Calculated properties

Se on Zn's site in Cd2ZnSe3 (space group Imm2) was studied in DD-RSH-CAM, where its E(2+/1+) - E_VBM equals 0.50 eV, its E_CBM - E(2+/1+) equals 1.73 eV, its E(1+/0) - E_VBM equals 0.80 eV, its E_CBM - E(1+/0) equals 1.43 eV, its E(0/1−) - E_VBM equals 2.01 eV and its E_CBM - E(0/1−) equals 0.22 eV.
A Eu_{Ca} center in MgCa2Li4Si2N6 (space group C2/m) was studied in HSE, where its E(1+/0) - E_VBM equals 2.11 eV, its E_CBM - E(1+/0) equals 2.48 eV, its E(0/1−) - E_VBM equals 4.53 eV and its E_CBM - E(0/1−) equals 0.06 eV.
A Nd_{Ca} center in V2CaO6 (space group C2/m) was studied in HSE (remark: 4f levels left out), where its E(1+/0) - E_VBM equals 3.64 eV and its E_CBM - E(1+/0) equals 0.87 eV.
Within HSE, a Cl_{Se} center in 2H ε-GaSe (on the 2g position, fractional coordinates 0, 0, 0.35) is found to have an E(1+/0) - E_VBM of 1.24 eV, an E_CBM - E(1+/0) of 0.60 eV, an E(0/1−) - E_VBM of 1.31 eV and an E_CBM - E(0/1−) of 0.53 eV.
A Pm_{Zn} center in ZnSeO3 (space group Pnma) was studied in HSE (remark: 4f levels left out), where its E(1+/1−) - E_VBM equals 3.33 eV and its E_CBM - E(1+/1−) equals 1.85 eV.
A Sn_{As} center in In3AsSe6 (space group P-1) was studied in HSE (remark: further charges may be stable), where its E(1+/1−) - E_VBM equals 0.86 eV and its E_CBM - E(1+/1−) equals 0.56 eV.
A V_{P} center in AlGeP (space group P3m1) (on the 1c lattice site with fractional coordinates 2/3, 1/3, 0.41) was studied in r2SCAN with HSE06 band edges, where its E(1+/0) - E_VBM equals 0.53 eV, its E_CBM - E(1+/0) equals 0.76 eV, its E(0/1−) - E_VBM equals 0.70 eV and its E_CBM - E(0/1−) equals 0.59 eV.
A V_{Ge} center in Ge4Se9 (space group Pca2_1) (at (0.17, 0.81, 0.92), Wyckoff 4a) was studied in HSE, where its E(0/2−) - E_VBM equals 1.77 eV and its E_CBM - E(0/2−) equals 0.58 eV.
Within r2SCAN+rVV10 with HSE06 band edges, a V_{As} center in ordered MgSn0.5Si0.5As2 (space group I-4) is found to have an E(1+/0) - E_VBM of 0.79 eV, an E_CBM - E(1+/0) of 1.10 eV, an E(0/1−) - E_VBM of 1.04 eV and an E_CBM - E(0/1−) of 0.85 eV.
A copper-on-dysprosium antisite in Dy3CuGeSe7 (space group P6_3) was studied in HSE (remark: further charges may be stable; 4f levels left out), where its E(0/1−) - E_VBM equals 0.11 eV, its E_CBM - E(0/1−) equals 1.92 eV, its E(1−/2−) - E_VBM equals 0.95 eV and its E_CBM - E(1−/2−) equals 1.09 eV.
Within HSE, a Mg_{Bi} center in MgBi2O6 (space group P4_2/mnm) (remark: further charges may be stable) is found to have an E(1−/2−) - E_VBM of 0.27 eV and an E_CBM - E(1−/2−) of 0.77 eV.
A Ta_{i} center in TaScO4 (space group Pnc2) was studied in r2SCAN with HSE06 band edges, where its E(5+/4+) - E_VBM equals 3.47 eV, its E_CBM - E(5+/4+) equals 1.77 eV, its E(4+/3+) - E_VBM equals 3.54 eV, its E_CBM - E(4+/3+) equals 1.70 eV, its E(3+/2+) - E_VBM equals 3.96 eV and its E_CBM - E(3+/2+) equals 1.28 eV.